First-principles data

YTi4Cu3O12 [Im-3]
functional: HSE06
net magnetic moment per formula unit: 2.0 μB

KCaH3 [Pnma]
functional: r2SCAN+rVV10
magnetic moment per formula unit: 0.00 μB